Within r2SCANh, SrCaYRuO<sub>6</sub> (Pc) is found to have a band gap by r2SCANh of 2.23 eV and an excess of the least direct gap over the band gap by r2SCANh of 0.18 eV.
NdCrS<sub>3</sub> (Pnma) was studied in r2SCANh (remark: 4f levels left out), where its band gap by r2SCANh equals 1.11 eV and its excess of the least direct gap over the band gap by r2SCANh equals 0.00 eV.